Calculated properties

Q: What does DFT-r2SCAN give for Ag2BeGeO4 (I-4)?
A: The unit cell volume is 188.3 Å³ and the number of atoms in the cell is 16.

Q: What does PET-MAD-S 1.6 (machine-learned potential) give for AgF2H (R-3m)?
A: The unit cell volume (hexagonal axes) is 166.1 Å³ and the number of formula units Z is 3.

Q: What does DFT-PBEsol give for AuMg3Rh4 (I41/amd)?
A: The unit cell volume (32 atoms) is 472.1 Å³ and the volume per atom is 14.75 Å³.

Q: What does SCAN+rVV10 give for Bi2In2Sb2Te9 (C2/m)?
A: The unit cell volume is 980.5 Å³ and the number of atoms in the cell is 30.

Task: estimate the r²SCAN+U result for Co2Fe2O11Sr5 (I4/mmm).
Answer: unit cell volume 535.2 Å³ and number of formula units Z 2

Q: What does DFT-HSE06 give for Lu2NiZn (Amm2)?
A: The unit cell volume is 164.9 Å³ and the number of formula units Z is 2.

Task: estimate the RPBE result for Ga4Sn3Pb (I-42m).
Answer: unit cell volume 419.2 Å³, number of atoms in the cell 16 and volume per atom 26.20 Å³

Task: estimate the DFT-PBE result for Ti2CN (R3m).
Answer: unit cell volume (hexagonal axes, Z = 3) 151.6 Å³ and volume per atom 12.63 Å³

Q: What does r²SCAN+rVV10 give for U2O3Cl4 (C2/m)?
A: The unit cell volume (36 atoms) is 814.0 Å³.

Q: What does r²SCAN+D4 give for Se2Te (P-3m1)?
A: The unit cell volume (3 atoms) is 83.01 Å³.

Task: estimate the DFT-PBEsol result for B1 FNa.
Answer: unit cell volume (Z = 4) 100.3 Å³

Q: What does DFT-r2SCAN give for Al2RhRu (P4/mmm)?
A: The unit cell volume is 52.83 Å³ and the number of atoms in the cell is 4.

Task: estimate the vdW-DF3-opt2 result for AlW5 (C2/m).
Answer: unit cell volume 188.2 Å³ and number of atoms in the cell 12

Task: estimate the r²SCAN+rVV10 result for K2ZnBr4 (P21/m).
Answer: unit cell volume (14 atoms) 447.3 Å³

Task: estimate the DFT-PBE result for GeO6Si2 (C222).
Answer: unit cell volume (Z = 2) 267.6 Å³ and volume per atom 14.87 Å³

Task: estimate the PET-OMat-S (machine-learned potential) result for MnS2 (Fd-3m).
Answer: unit cell volume 882.2 Å³, number of formula units Z 16 and volume per atom 18.38 Å³